LT-magnesium nickel hydride / a calculation of masses (PBEsol's bands fitted to HSE06's, without spin-orbit coupling) / assured DOS mass md* for electrons from HSE06 1.85 m_0 / HSE06-calculated limited DOS effective mass of electrons 1.85 m_0
indium(I) chloride in Cmcm, no. 63 / a calculation of masses (PBEsol's bands fitted to HSE06's, without spin-orbit coupling) / assured DOS mass md* for electrons from HSE06 0.47 m_0
Ca3AsCl3 in Pm-3m, no. 221 / a calculation of masses (PBEsol's bands fitted to HSE06's, without spin-orbit coupling) / assured DOS mass md* for electrons from HSE06 1.27 m_0